Simulation summary

Task: estimate the r2SCAN with HSE06 band edges result for Mg on Li's site in Li2O (Fm-3m) (in the growth that favours it most) (remark: further charges may be stable).
Answer: E<sub>f</sub>(q = +1, E<sub>F</sub> = E<sub>VBM</sub>) -3.05 eV

Task: estimate the GGA-PBEsol result for La<sub>2</sub>In<sub>3</sub>Ge (#25).
Answer: frequency of the lowest Γ-point optical mode (negative values denote imaginary frequencies) -48.63 cm^-1